Calculations on MgFeO(BO3) in Pnma with the RPA on the spins' coupling (on r2SCAN+U's orbitals) yield a RPA ferromagnetic stabilization energy of -26 meV per magnetic atom.